First-principles data

r2SCAN+U predicts that VSb2F8 (space group C2/c, no. 15) has a cell volume V (Z = 4) of 791.6 Å³.

r2SCAN meta-GGA gives K2Zn(NH2)4 (space group P21/c) a cell volume of 647.4 Å³, a number of formula units Z of 4 and a volume per atom of 10.79 Å³.

PW91 gives NaTl-type LiCd (space group Fd-3m, no. 227) a cell volume V of 304.3 Å³ and a number of atoms in the cell of 16.

r2SCAN meta-GGA predicts that NiIr16Si15 (space group Cm, no. 8) has a unit cell volume (Z = 2) of 888.3 Å³ and a volume per atom of 13.88 Å³.

DFT (PBE) gives CsScBr4 (space group I41/a, no. 88) a unit cell volume of 1078 Å³ and a number of atoms in the cell of 24.

DFT (PBE) gives Li14Al2Si3 (space group R3m, no. 160) a unit cell volume (hexagonal axes, Z = 3) of 869.2 Å³ and a volume per atom of 15.25 Å³.

SevenNet-0 (machine-learned potential) predicts that WTa2VC3 (space group R3m, no. 160) has a unit cell volume (hexagonal axes) of 245.5 Å³ and a number of atoms in the cell of 21.

r2SCAN meta-GGA gives Zr2AuIn (space group P4/mmm, no. 123) a unit cell volume (Z = 1) of 82.04 Å³.